Computed values

| Crystal | Symmetry | Functional | Mass density [g/cm³] | Nearest-neighbor distance averaged over all atoms [Å] | Lattice parameter a [Å] | Lattice parameter b [Å] | Unit-cell edge length c [Å] | Average Li-site bond length (12 nearest neighbors) [Å] |
|---|---|---|---|---|---|---|---|---|
| AsBe$_{4}$Li$_{4}$P$_{3}$ | Imm2 | HSE06 | 2.244 | 2.325 | 3.649 | 14.87 | 6.320 | 2.809 |